Calculated properties

C$_4$Cl$_3$CoO$_4$Si in #146 was studied in rVV10, where its unit-cell volume (hexagonal axes) equals 730.0 Å³ and its number of formula units Z equals 3. Within rev-vdW-DF2, LiCsCl$_2$ in #129 is found to have a unit-cell volume of 225.9 Å³ and a number of formula units Z of 2. Al$_2$Ge$_2$O$_7$ in #12 was studied in SevenNet-0 (machine-learned potential), where its unit-cell volume (Z = 2) equals 243.0 Å³. Within DFT-r2SCAN, Ga$_5$Zn$_2$Ag$_{12}$ in #12 is found to have a unit-cell volume of 647.5 Å³, a number of atoms in the cell of 38 and a volume per atom of 17.04 Å³. Within DFT (LDA), CaSr$_2$S$_3$ in #164 is found to have a unit-cell volume of 146.6 Å³ and a number of atoms in the cell of 6. Within DFT-PBE, MnCo$_4$C$_2$P in #140 is found to have a unit-cell volume (Z = 4) of 297.3 Å³. Within CHGNet 0.3.0 (machine-learned potential), SnSi3 in R3m is found to have a unit-cell volume (hexagonal axes, 12 atoms) of 286.9 Å³. t-HfO$_2$ was studied in DFT-PBEsol, where its unit-cell volume (6 atoms) equals 65.38 Å³. HgLiAsO$_4$ in #82 was studied in DFT-r2SCAN, where its unit-cell volume equals 205.7 Å³ and its number of atoms in the cell equals 14. Within DFT-r2SCAN, Np$_2$PaCa$_3$N$_6$ in #12 is found to have a unit-cell volume of 371.3 Å³, a number of formula units Z of 2 and a volume per atom of 15.47 Å³. C14 Be2Mo in P63/mmc was studied in DFT-PBEsol, where its unit-cell volume equals 122.4 Å³ and its number of formula units Z equals 4. Co2FeIn in Immm was studied in DFT-r2SCAN, where its unit-cell volume (Z = 2) equals 104.9 Å³. Within DFT-PBEsol, Ni$_2$CoSi$_6$ in #71 is found to have a unit-cell volume of 228.6 Å³ and a number of formula units Z of 2. Mn$_4$Lu$_3$Ge$_4$ in #71 was studied in DFT-r2SCAN, where its unit-cell volume (Z = 2) equals 398.4 Å³. GaIn$_3$As$_3$Sb in #8 was studied in DFT-PBEsol, where its unit-cell volume (16 atoms) equals 453.6 Å³. BaSiBi$_2$ in #15 was studied in DFT-r2SCAN, where its unit-cell volume (Z = 4) equals 535.2 Å³. HfWS$_2$Te$_2$ in #187 was studied in rev-vdW-DF2, where its unit-cell volume (6 atoms) equals 140.4 Å³. Sn3Br8 in P21/c was studied in rVV10, where its unit-cell volume (Z = 2) equals 708.1 Å³ and its volume per atom equals 32.19 Å³. Ni5RhIn3Sn3 in Pmm2 was studied in DFT-r2SCAN, where its unit-cell volume equals 209.3 Å³ and its number of atoms in the cell equals 12. Hf$_2$Cs$_2$O$_5$ in #70 was studied in DFT-PBE, where its unit-cell volume (Z = 8) equals 1561 Å³ and its volume per atom equals 21.68 Å³. MnCo2Al3 in P4/mmm was studied in SevenNet-l3i5 (machine-learned potential), where its unit-cell volume (Z = 1) equals 73.68 Å³ and its volume per atom equals 12.28 Å³. SnZr$_2$GeSi$_2$N$_8$ in #6 was studied in MACE-MPA-0+D3(BJ) (machine-learned potential), where its unit-cell volume equals 189.8 Å³ and its number of atoms in the cell equals 14. Within DFT-r2SCAN, ScNi$_3$Ca$_4$Na$_2$O$_{12}$ in #5 is found to have a unit-cell volume (44 atoms) of 495.9 Å³. AlMo$_6$Ge in #200 was studied in DFT (LDA), where its unit-cell volume equals 116.1 Å³, its number of atoms in the cell equals 8 and its volume per atom equals 14.52 Å³.